Simulation summary

- calcium zinc germanide (Ca5Zn4Ge) (P4/mmm), (110) facet, slab thickness = 5.1 Å: DFT-PBEsol theoretical electronic band gap 0.00 eV
- V2MoO6 (P42/mnm): r²SCAN+U (remark: In frozen waves, with the same functional and other k-points, the mode nearest to the one at 320i cm⁻¹ lies at 347i, so that frequency is doubtful; In frozen waves, with the same functional and other k-points, the mode nearest to the one at 226 cm⁻¹ lies at 211, so that frequency is doubtful) B 252 GPa
- Sr-Ru-In compound SrRuIn4 (Cmcm), 99Ru Mössbauer spectrum: DFT (r2SCAN) Ru isomer shift relative to Ru metal -0.50 mm/s, signed quadrupole coupling constant (QCC) of Ru -0.26 mm/s, principal EFG component Vzz at the Ru site -3.33 ×10²¹ V/m², asymmetry parameter η of the Ru EFG tensor 0.44
- Cd-Rh-Ni-In compound CdRhNiIn (F-43m): DFT (r2SCAN) theoretical electronic band gap 0.00 eV
- K5CuSb2 (R-3m): r²SCAN and r²SCAN+rVV10 static dielectric constant ε0 12.1
- lanthanum gallium oxide (La2Ga4O9) (Pbam): r²SCANh theoretical electronic band gap 4.37 eV
- Y6C3Se2S (C2/m): SevenNet-l3i5 (machine-learned potential) arithmetic mean of the Voigt and Reuss shear moduli 60.53 GPa, Young's modulus (Voigt–Reuss–Hill average) 150.8 GPa, frequency of the highest optical mode at Γ in the computed cell 410.6 cm-1, energy relative to the composition-weighted average of Y2CS and Y2CSe in their R-3m forms 6.994 meV/atom, Poisson's ratio νH in the Hill approximation 0.246, longitudinal acoustic velocity (polycrystalline average) 5.827 km s⁻¹
- calcium yttrium silicide (Ca3Y3Si4) (Amm2): DFT (r2SCAN) real permittivity ε′ at 633 nm 6.6, ε″(633 nm) 14